First-principles data

[r2SCAN] TiW7 in Im-3m: energy below which phonons contribute half of the electrical resistivity at 77 K = 19 meV
[r2SCAN] SrPtAs in P63/mmc: energy below which phonons contribute half of the electrical resistivity at 77 K = 8.5 meV
[r2SCAN] Nb4CuSi in P4/mcc: energy below which phonons contribute half of the electrical resistivity at 77 K = 15 meV
[r2SCAN] NiPdSi2 in P21/m: energy below which phonons contribute half of the electrical resistivity at 77 K = 15 meV
[PBEsol+SOC] La3Te4 in I-43d: energy below which phonons contribute half of the electrical resistivity at 77 K = 9.7 meV
[PBEsol+SOC] Zr5Sn3B in P63/mcm: energy below which phonons contribute half of the electrical resistivity at 77 K = 12 meV
[r2SCAN] La2RhIrB2N2 in P-4m2: energy below which phonons contribute half of the electrical resistivity at 77 K = 14 meV